First-principles data

At the DFT (r2SCAN) level, orthorhombic BaSm2O4 (Pnma) (temperature: 300) shows a lattice thermal conductivity along [001] at 300 K obtained by solving the BTE with r2SCAN force constants of 2.51 W/m-K.